Simulation summary

Formula & Symmetry & Functional & Result \\
\hline
Be2CuInTe4 & I-42m & r2SCAN meta-GGA & lowest optical phonon frequency at Γ (imaginary shown as negative) 71.70 cm-1; mean electronic dielectric constant ε∞ 8.617; static refractive index n(0) averaged over directions 2.936 \\
HfPtSi2 & Cmcm & r2SCAN meta-GGA & average QTAIM charge of Hf 1.63 e; average QTAIM charge of Pt -2.41 e; average QTAIM charge of Si 0.39 e \\